Simulation summary

With r2SCAN with HSE06 band edges, we obtain for N on Se's site in Zn5TeSe4 (I-4m2) (site 4f at 0 0.5 0.05, in the growth that favours it most) a formation energy with Fermi level at valence band top (charge 0) of 2.60 eV and a formation energy with Fermi level at valence band top (charge -1) of 2.68 eV.

With r2SCAN+rVV10 with HSE06 band edges, we obtain for C vacancy in C14H12Ag2N8S2 (Aea2) (site 8b at 0.03 0.22 0.34, in equilibrium with the phases into which the crystal would decompose) a formation energy with Fermi level at valence band top (charge 0) of 1.55 eV.

Calculations on S on F's site in Mg2(BO3)F (Pnma) (in the growth that favours it most) with r2SCAN with HSE06 band edges (remark: further charges may be stable) yield a formation energy with Fermi level at valence band top (charge +1) of 1.57 eV, a formation energy with Fermi level at valence band top (charge 0) of 3.46 eV and a formation energy with Fermi level at valence band top (charge -1) of 5.93 eV.

Calculations on a Ba-on-Sr antisite defect in BaSr$_{2}$O$_{3}$ (#164) (under the most favorable growth conditions for the defect) with r2SCAN with HSE06 band edges (remark: further charges may be stable) yield a formation energy with Fermi level at valence band top (charge 0) of 0.32 eV.

Calculations on a N-for-O substitution in YB$_{3}$O$_{6}$ (#72) (Wyckoff site 16k, x = 0.15, y = 0.4, z = 0.15, growth conditions minimizing the defect formation energy) with r2SCAN with HSE06 band edges yield a formation energy with Fermi level at valence band top (charge +3) of 1.28 eV, a formation energy with Fermi level at valence band top (charge +2) of 0.59 eV, a formation energy with Fermi level at valence band top (charge 0) of 2.45 eV and a formation energy with Fermi level at valence band top (charge -1) of 5.28 eV.

With r2SCAN+rVV10 with HSE06 band edges, we obtain for the Sc vacancy in Rb$_{2}$YScTe$_{4}$ (#10) (under the most favorable growth conditions for the defect) (remark: further charges may be stable) a formation energy with Fermi level at valence band top (charge +3) of 2.42 eV, a formation energy with Fermi level at valence band top (charge +2) of 1.99 eV, a formation energy with Fermi level at valence band top (charge +1) of 1.84 eV, a formation energy with Fermi level at valence band top (charge -1) of 3.21 eV, a formation energy with Fermi level at valence band top (charge -2) of 3.59 eV and a formation energy with Fermi level at valence band top (charge -3) of 4.58 eV.

With r2SCAN+rVV10 with HSE06 band edges, we obtain for a Cr-for-Mg substitution in ordered Mg$_{0.25}$Cd$_{0.25}$Zn$_{0.5}$Se (#121) (under the most favorable growth conditions for the defect) a formation energy with Fermi level at valence band top (charge +2) of -0.32 eV, a formation energy with Fermi level at valence band top (charge +1) of -0.24 eV, a formation energy with Fermi level at valence band top (charge 0) of 0.75 eV and a formation energy with Fermi level at valence band top (charge -1) of 3.02 eV.

Calculations on an O-for-N substitution in BN (#216) (under the most favorable growth conditions for the defect) with r2SCAN with HSE06 band edges (remark: further charges may be stable) yield a formation energy with Fermi level at valence band top (charge +1) of -1.57 eV and a formation energy with Fermi level at valence band top (charge -1) of 9.86 eV.